LiAgCl2 (R-3m)
functional: DD-RSH-CAM with spin-orbit coupling
calculated energy by which the lowest direct gap exceeds the band gap with the DD-RSH-CAM functional: 0.40 eV